DFT results

| crystal | space group | functional | result |
|---|---|---|---|
| TcTiO4 | P-421m | r2SCAN meta-GGA | unit cell volume (Z = 2) 129.0 Å³ |
| Rb4WSeO6 | P3 | PET-OMat-S+D3(BJ) (machine-learned potential) | unit cell volume (Z = 1) 281.1 Å³; volume per atom 23.42 Å³ |
| Sn2ZrS5Se | P3m1 | sX-LDA | unit cell volume (Z = 1) 204.8 Å³ |
| RuO2 | P42/mnm | MACE-MPA-0 (machine-learned potential) | unit cell volume 65.84 Å³; number of formula units Z 2 |